First-principles data

tungsten digermanide [Pnma], (001) surface, Ge-terminated, with Ge beneath / DFT-r2SCAN / mean in-plane tensile surface stress 5.4 N/m
SrZn3 [Pmmn] / DFT-r2SCAN / calculated band-gap energy 0.00 eV
InRhO3 [Pnma] / DFT-r2SCAN / density ρ 8.00 g/cc
Ba3Fe10SnO20 [C2/m] / r²SCAN+U / magnetization M 0.00 μB per atom